Calculated properties

magnesite (MgCO3) (space group R-3c), Li on Mg's site | r2SCAN with HSE06 band edges (remark: further charges may be stable) | zero-phonon energy for electron capture at a centre of charge 0: 5.30 eV | relaxation energy E_rel (electron capture, initial charge 0): 1.33 eV | mean phonon energy ħω for electron capture at q = 0: 106 meV | Huang–Rhys factor (lower bound) for electron capture in the 0 charge state: 12.6 | classical electron capture barrier for charge state 0: 2.95 eV | peak photon energy emitted if electron capture by the 0 charge state is radiative: 3.96 eV
Na₄GeO₄ (space group P1̄, triclinic), aluminum-for-germanium substitution | r2SCAN with HSE06 band edges (remark: further charges may be stable) | zero-phonon energy for electron capture at a centre of charge 0: 2.06 eV | relaxation energy E_rel (electron capture, initial charge 0): 1.10 eV | mean phonon energy ħω for electron capture at q = 0: 57 meV | Huang–Rhys factor (lower bound) for electron capture in the 0 charge state: 19.2 | classical electron capture barrier for charge state 0: 0.21 eV | peak photon energy emitted if electron capture by the 0 charge state is radiative: 0.96 eV
barium yttrium oxide BaY₂O₄ (space group Pnma, orthorhombic), potassium-for-barium substitution | r2SCAN with HSE06 band edges | zero-phonon energy for electron capture at a centre of charge 0: 4.09 eV | relaxation energy E_rel (electron capture, initial charge 0): 1.20 eV | mean phonon energy ħω for electron capture at q = 0: 48 meV | Huang–Rhys factor (lower bound) for electron capture in the 0 charge state: 25.2 | classical electron capture barrier for charge state 0: 1.75 eV | peak photon energy emitted if electron capture by the 0 charge state is radiative: 2.89 eV
Ge₂ON₂ (space group Cmc2₁, orthorhombic), carbon-for-nitrogen substitution | r2SCAN with HSE06 band edges (remark: further charges may be stable) | ZPL (h⁺ capture at q = -1): 2.53 eV | lattice reorganization energy λ (h⁺ capture, initial q = -1): 0.80 eV | average phonon energy for hole capture in charge state -1: 61 meV | Huang–Rhys factor S (lower bound, hole capture, q = -1): 13.2 | classical energy barrier for hole capture by multiphonon emission at charge -1: 0.93 eV | vertical emission energy for radiative hole capture by the -1 state: 1.73 eV
ferroelectric LiNbO₃ (space group R3c, rhombohedral), lithium self-interstitial | DFT-HSE06 (remark: further charges may be stable) | ZPL (h⁺ capture at q = 0): 4.42 eV | lattice reorganization energy λ (h⁺ capture, initial q = 0): 0.65 eV | average phonon energy for hole capture in charge state 0: 86 meV | Huang–Rhys factor S (lower bound, hole capture, q = 0): 7.5 | classical energy barrier for hole capture by multiphonon emission at charge 0: 5.51 eV | vertical emission energy for radiative hole capture by the 0 state: 3.78 eV
strontium yttrium fluoride SrYF₅ (space group C2/c, monoclinic), lanthanum-for-strontium substitution | r2SCAN with HSE06 band edges | ZPL (h⁺ capture at q = 0): 8.26 eV | lattice reorganization energy λ (h⁺ capture, initial q = 0): 1.81 eV | average phonon energy for hole capture in charge state 0: 39 meV | Huang–Rhys factor S (lower bound, hole capture, q = 0): 46.1 | classical energy barrier for hole capture by multiphonon emission at charge 0: 5.74 eV | vertical emission energy for radiative hole capture by the 0 state: 6.45 eV
Mg₂Te₂O₇ (space group Cm, monoclinic), fluorine-for-oxygen substitution, Wyckoff site 4b, x = 0.39, y = 0.19, z = 0.68 | r2SCAN with HSE06 band edges | zero-phonon energy for electron capture at a centre of charge 0: 2.29 eV | relaxation energy E_rel (electron capture, initial charge 0): 1.50 eV | mean phonon energy ħω for electron capture at q = 0: 57 meV | Huang–Rhys factor (lower bound) for electron capture in the 0 charge state: 26.3 | classical electron capture barrier for charge state 0: 0.11 eV | peak photon energy emitted if electron capture by the 0 charge state is radiative: 0.80 eV
ordered Mg₀.₅Cd₀.₅Se (space group P4̄m2, tetragonal), cadmium-site vacancy | r2SCAN+rVV10 with HSE06 band edges | zero-phonon energy for electron capture at a centre of charge -1: 0.97 eV | relaxation energy E_rel (electron capture, initial charge -1): 0.52 eV | mean phonon energy ħω for electron capture at q = -1: 23 meV | Huang–Rhys factor (lower bound) for electron capture in the -1 charge state: 22.4 | classical electron capture barrier for charge state -1: 0.10 eV | peak photon energy emitted if electron capture by the -1 charge state is radiative: 0.45 eV
corundum (Al₂O₃), gadolinium-for-aluminum substitution | r2SCAN with HSE06 band edges | zero-phonon energy for electron capture at a centre of charge +1: 6.82 eV | relaxation energy E_rel (electron capture, initial charge +1): 1.60 eV | mean phonon energy ħω for electron capture at q = +1: 84 meV | Huang–Rhys factor (lower bound) for electron capture in the +1 charge state: 19.1 | classical electron capture barrier for charge state +1: 4.24 eV | peak photon energy emitted if electron capture by the +1 charge state is radiative: 5.22 eV
ilmenite-type CuVO₃ (space group R3̄, rhombohedral), hydrogen interstitial | r2SCAN with HSE06 band edges | ZPL (h⁺ capture at q = 0): 0.95 eV | lattice reorganization energy λ (h⁺ capture, initial q = 0): 0.23 eV | average phonon energy for hole capture in charge state 0: 53 meV | Huang–Rhys factor S (lower bound, hole capture, q = 0): 4.3 | classical energy barrier for hole capture by multiphonon emission at charge 0: 0.56 eV | vertical emission energy for radiative hole capture by the 0 state: 0.72 eV
GeSb₄S₇ (space group P2₁/m, monoclinic), tellurium-for-antimony substitution, on the 2e position, fractional coordinates 0.42, 0.25, 0.88 | r2SCAN+rVV10 with HSE06 band edges | ZPL (h⁺ capture at q = -1): 1.04 eV | lattice reorganization energy λ (h⁺ capture, initial q = -1): 0.72 eV | average phonon energy for hole capture in charge state -1: 12 meV | Huang–Rhys factor S (lower bound, hole capture, q = -1): 59.3 | classical energy barrier for hole capture by multiphonon emission at charge -1: 0.04 eV
SrPTe₃ (space group P2₁/c, monoclinic), selenium-for-phosphorus substitution | r2SCAN+rVV10 with HSE06 band edges (remark: further charges may be stable) | ZPL (h⁺ capture at q = -1): 1.04 eV | lattice reorganization energy λ (h⁺ capture, initial q = -1): 0.44 eV | average phonon energy for hole capture in charge state -1: 13 meV | classical energy barrier for hole capture by multiphonon emission at charge -1: 0.20 eV | vertical emission energy for radiative hole capture by the -1 state: 0.60 eV | emission FWHM at room temperature for hole capture in charge state -1: 0.36 eV
SiSe2 (space group I-42d), As on Se's site | r2SCAN+rVV10 with HSE06 band edges | zero-phonon energy for electron capture at a centre of charge 0: 1.74 eV | relaxation energy E_rel (electron capture, initial charge 0): 0.33 eV | mean phonon energy ħω for electron capture at q = 0: 42 meV | Huang–Rhys factor (lower bound) for electron capture in the 0 charge state: 7.9 | classical electron capture barrier for charge state 0: 1.48 eV | peak photon energy emitted if electron capture by the 0 charge state is radiative: 1.41 eV
barium tantalum oxide Ba₅Ta₄O₁₅ (space group P3̄m1, trigonal), vanadium-for-tantalum substitution, Wyckoff 2c, x = 0, y = 0, z = 0.31 | r2SCAN with HSE06 band edges | zero-phonon energy for electron capture at a centre of charge +3: 3.78 eV | relaxation energy E_rel (electron capture, initial charge +3): 1.15 eV | mean phonon energy ħω for electron capture at q = +3: 83 meV | Huang–Rhys factor (lower bound) for electron capture in the +3 charge state: 13.8 | classical electron capture barrier for charge state +3: 1.51 eV | peak photon energy emitted if electron capture by the +3 charge state is radiative: 2.63 eV
BaLaAuTeSe₂ (space group Cmcm, orthorhombic), fluorine-for-selenium substitution | r2SCAN+rVV10 with HSE06 band edges | zero-phonon energy for electron capture at a centre of charge 0: 1.01 eV | relaxation energy E_rel (electron capture, initial charge 0): 0.76 eV | mean phonon energy ħω for electron capture at q = 0: 13 meV | Huang–Rhys factor (lower bound) for electron capture in the 0 charge state: 58.8 | classical electron capture barrier for charge state 0: 0.02 eV
PrBO₃ (space group Pnma, orthorhombic), boron-site vacancy | r2SCAN with HSE06 band edges | zero-phonon energy for electron capture at a centre of charge -2: 3.40 eV | relaxation energy E_rel (electron capture, initial charge -2): 1.27 eV | mean phonon energy ħω for electron capture at q = -2: 52 meV | Huang–Rhys factor (lower bound) for electron capture in the -2 charge state: 24.6 | classical electron capture barrier for charge state -2: 0.90 eV | peak photon energy emitted if electron capture by the -2 charge state is radiative: 2.13 eV
Cu₂SiTe₃ (space group Cc, monoclinic), copper self-interstitial | r2SCAN+rVV10 with HSE06 band edges (remark: further charges may be stable) | ZPL (h⁺ capture at q = -1): 0.72 eV | lattice reorganization energy λ (h⁺ capture, initial q = -1): 0.20 eV | vertical emission energy for radiative hole capture by the -1 state: 0.52 eV
MgZnO2 (space group Pmc21), Fe on Mg's site | r2SCAN with HSE06 band edges | ZPL (h⁺ capture at q = 0): 3.30 eV | lattice reorganization energy λ (h⁺ capture, initial q = 0): 0.89 eV | average phonon energy for hole capture in charge state 0: 66 meV | Huang–Rhys factor S (lower bound, hole capture, q = 0): 13.5 | classical energy barrier for hole capture by multiphonon emission at charge 0: 1.65 eV | vertical emission energy for radiative hole capture by the 0 state: 2.42 eV
trigonal K₂GeF₆, antimony-for-germanium substitution | r2SCAN with HSE06 band edges | ZPL (h⁺ capture at q = 0): 5.61 eV | lattice reorganization energy λ (h⁺ capture, initial q = 0): 1.98 eV | average phonon energy for hole capture in charge state 0: 61 meV | Huang–Rhys factor S (lower bound, hole capture, q = 0): 32.4 | vertical emission energy for radiative hole capture by the 0 state: 3.63 eV
Sr₃Al₃Ge₂SbO₁₄ (space group P321, trigonal), gallium-for-germanium substitution | r2SCAN with HSE06 band edges (remark: further charges may be stable) | zero-phonon energy for electron capture at a centre of charge 0: 4.15 eV | relaxation energy E_rel (electron capture, initial charge 0): 1.27 eV | mean phonon energy ħω for electron capture at q = 0: 50 meV | Huang–Rhys factor (lower bound) for electron capture in the 0 charge state: 25.6 | peak photon energy emitted if electron capture by the 0 charge state is radiative: 2.88 eV
B-Ta₂O₅ (space group C2/c, monoclinic), iron-for-tantalum substitution | r2SCAN with HSE06 band edges | zero-phonon energy for electron capture at a centre of charge -1: 3.07 eV | relaxation energy E_rel (electron capture, initial charge -1): 1.26 eV | mean phonon energy ħω for electron capture at q = -1: 83 meV | Huang–Rhys factor (lower bound) for electron capture in the -1 charge state: 15.2 | peak photon energy emitted if electron capture by the -1 charge state is radiative: 1.81 eV
delafossite CuScO₂ (space group R3̄m, rhombohedral), hydrogen interstitial | r2SCAN with HSE06 band edges | ZPL (h⁺ capture at q = -1): 2.13 eV | lattice reorganization energy λ (h⁺ capture, initial q = -1): 0.47 eV | average phonon energy for hole capture in charge state -1: 61 meV | Huang–Rhys factor S (lower bound, hole capture, q = -1): 7.6 | classical energy barrier for hole capture by multiphonon emission at charge -1: 1.48 eV | vertical emission energy for radiative hole capture by the -1 state: 1.66 eV
2H-WSe₂, nitrogen interstitial | DD-RSH-CAM | ZPL (h⁺ capture at q = -1): 0.78 eV | lattice reorganization energy λ (h⁺ capture, initial q = -1): 0.09 eV | average phonon energy for hole capture in charge state -1: 30 meV | Huang–Rhys factor S (lower bound, hole capture, q = -1): 3.1 | classical energy barrier for hole capture by multiphonon emission at charge -1: 1.22 eV | vertical emission energy for radiative hole capture by the -1 state: 0.68 eV
ordered W₀.₈₇₅Mo₀.₁₂₅Se₂ (space group P6̄m2, hexagonal), selenium on the tungsten site, on the crystallographic 3k site with (x, y, z) = (0.83, 0.17, 0.5) | r2SCAN+rVV10 with HSE06 band edges | ZPL (h⁺ capture at q = -1): 0.81 eV | lattice reorganization energy λ (h⁺ capture, initial q = -1): 0.03 eV | vertical emission energy for radiative hole capture by the -1 state: 0.78 eV | emission FWHM at room temperature for hole capture in charge state -1: 0.10 eV
calcium hafnium oxide Ca₂HfO₄ (space group Pbam, orthorhombic), aluminum-for-hafnium substitution | r2SCAN with HSE06 band edges | zero-phonon energy for electron capture at a centre of charge 0: 4.21 eV | relaxation energy E_rel (electron capture, initial charge 0): 1.45 eV | mean phonon energy ħω for electron capture at q = 0: 57 meV | Huang–Rhys factor (lower bound) for electron capture in the 0 charge state: 25.5 | classical electron capture barrier for charge state 0: 1.31 eV | peak photon energy emitted if electron capture by the 0 charge state is radiative: 2.76 eV
LuTaO4 (space group I41/a), Ta on Lu's site | r2SCAN with HSE06 band edges (remark: further charges may be stable) | ZPL (h⁺ capture at q = +1): 4.43 eV | lattice reorganization energy λ (h⁺ capture, initial q = +1): 0.81 eV | average phonon energy for hole capture in charge state +1: 83 meV | Huang–Rhys factor S (lower bound, hole capture, q = +1): 9.8 | classical energy barrier for hole capture by multiphonon emission at charge +1: 4.03 eV | vertical emission energy for radiative hole capture by the +1 state: 3.62 eV
thallium copper thorium selenide TlCuThSe₃ (space group Cmcm, orthorhombic), selenium-site vacancy, Wyck. 8f, x/a = 0, y/b = 0.37, z/c = 0.57 | r2SCAN+rVV10 with HSE06 band edges (remark: further charges may be stable) | ZPL (h⁺ capture at q = 0): 1.18 eV | lattice reorganization energy λ (h⁺ capture, initial q = 0): 0.58 eV | average phonon energy for hole capture in charge state 0: 13 meV | Huang–Rhys factor S (lower bound, hole capture, q = 0): 45.4 | classical energy barrier for hole capture by multiphonon emission at charge 0: 0.16 eV | vertical emission energy for radiative hole capture by the 0 state: 0.61 eV
BaWO₄-II, hydrogen interstitial | r2SCAN with HSE06 band edges | ZPL (h⁺ capture at q = 0): 3.75 eV | lattice reorganization energy λ (h⁺ capture, initial q = 0): 0.89 eV | average phonon energy for hole capture in charge state 0: 90 meV | classical energy barrier for hole capture by multiphonon emission at charge 0: 2.27 eV | vertical emission energy for radiative hole capture by the 0 state: 2.85 eV | emission FWHM at room temperature for hole capture in charge state 0: 0.69 eV
AgMnO4 (space group P21/c), interstitial O | r2SCAN with HSE06 band edges | zero-phonon energy for electron capture at a centre of charge +1: 0.83 eV | relaxation energy E_rel (electron capture, initial charge +1): 0.12 eV | peak photon energy emitted if electron capture by the +1 charge state is radiative: 0.71 eV | PL FWHM (300 K, electron capture, initial charge +1): 0.18 eV
copper magnesium aluminum selenide CuMg₂AlSe₄ (space group I4̄2m, tetragonal), scandium-for-magnesium substitution | r2SCAN with HSE06 band edges (remark: further charges may be stable) | ZPL (h⁺ capture at q = 0): 1.94 eV | lattice reorganization energy λ (h⁺ capture, initial q = 0): 0.24 eV | average phonon energy for hole capture in charge state 0: 34 meV | Huang–Rhys factor S (lower bound, hole capture, q = 0): 7.0 | classical energy barrier for hole capture by multiphonon emission at charge 0: 3.05 eV | vertical emission energy for radiative hole capture by the 0 state: 1.70 eV
Dy₂OS₂ (space group Pnma, orthorhombic), dysprosium self-interstitial | r2SCAN with HSE06 band edges | ZPL (h⁺ capture at q = +2): 2.12 eV | lattice reorganization energy λ (h⁺ capture, initial q = +2): 0.48 eV | average phonon energy for hole capture in charge state +2: 34 meV | Huang–Rhys factor S (lower bound, hole capture, q = +2): 14.2 | classical energy barrier for hole capture by multiphonon emission at charge +2: 1.39 eV | vertical emission energy for radiative hole capture by the +2 state: 1.64 eV
Ca(SCN)2 (space group C2/c), La on Ca's site | r2SCAN with HSE06 band edges (remark: further charges may be stable) | ZPL (h⁺ capture at q = -1): 3.33 eV | average phonon energy for hole capture in charge state -1: 86 meV | emission FWHM at room temperature for hole capture in charge state -1: 0.71 eV